I41/amd YSi2(101) on P42/mnm NiF2(100); r2SCAN+rVV10; shortest nearest-neighbour distance across the interface: 2.15 Å; interfacial dipole shift: -2.03 eV
Pd$_2$B (101) grown on CuAlS$_2$ (101); r2SCAN+rVV10; shortest nearest-neighbour distance across the interface: 1.99 Å; interfacial dipole shift: 0.13 eV
Ti$_2$GaN (0001) grown on AlN (0001)A, coincidence cell 2; r2SCAN+rVV10; shortest nearest-neighbour distance across the interface: 1.98 Å; interfacial dipole shift: -0.257 eV
ZrB$_2$ (10$\bar{1}$1) grown on NbAs (001); r2SCAN+rVV10; shortest nearest-neighbour distance across the interface: 2.16 Å
Ti$_2$GaN (0001) grown on ZnSe (111)A; r2SCAN+rVV10; shortest nearest-neighbour distance across the interface: 2.50 Å; interfacial dipole shift: 1.54 eV
R32 Ni3S2(01-12) on P21/c Pd7Se2(001); r2SCAN+rVV10; shortest nearest-neighbour distance across the interface: 2.28 Å
NiSi$_2$ (111) grown on BAs (110); r2SCAN+rVV10; shortest nearest-neighbour distance across the interface: 2.01 Å; interfacial dipole shift: -0.353 eV
MgAl$_2$O$_4$ (100) grown on t-ZrO$_2$ (001); r2SCAN+rVV10; shortest nearest-neighbour distance across the interface: 1.81 Å
SiO$_2$ (001) (P4$_1$2$_1$2) grown on Ba$_2$ZnSb$_2$ (010); r2SCAN+rVV10; shortest nearest-neighbour distance across the interface: 2.52 Å
Imma BaAg2(011) on I-42d AgAlSe2(101); r2SCAN+rVV10; shortest nearest-neighbour distance across the interface: 2.65 Å; interfacial dipole shift: -2.00 eV
TiAl3 (001)/Tl2PtCl6 (110); r2SCAN+rVV10; shortest nearest-neighbour distance across the interface: 2.25 Å; interfacial dipole shift: -1.14 eV
MgB$_2$ (0001) grown on Ti$_3$InN (111), coincidence cell 2; r2SCAN+rVV10; shortest nearest-neighbour distance across the interface: 2.32 Å
IrSi (010) grown on AlN (0001)A; r2SCAN+rVV10; shortest nearest-neighbour distance across the interface: 1.74 Å; interfacial dipole shift: -0.22 eV
Fm-3m Al(100) on Fm-3m MnS(100); r2SCAN+rVV10; shortest nearest-neighbour distance across the interface: 2.59 Å; interfacial dipole shift: 0.408 eV
P63/mmc Cr2AlC(10-10) on F-43m LiZnP(110); r2SCAN+rVV10; shortest nearest-neighbour distance across the interface: 2.08 Å; interfacial dipole shift: 0.798 eV
MnPd (110) grown on CaF$_2$ (110); r2SCAN+rVV10; shortest nearest-neighbour distance across the interface: 2.19 Å; interfacial dipole shift: 2.05 eV